SevenNet-0 (machine-learned potential) predicts that ordered K₀.₅Na₂.₅P (space group No. 187) (remark: doubtful: the cell and its end members may not have kept one structure) has an energy of mixing ΔE_mix (reference states: Na₃P and K₃P, both in space group P63/mmc) of 49.18 meV per atom.